First-principles data

[PBE+U] NiSrPO₅ (C2) (remark: another spin order may be lower): net magnetic moment per formula unit = 1.00 μB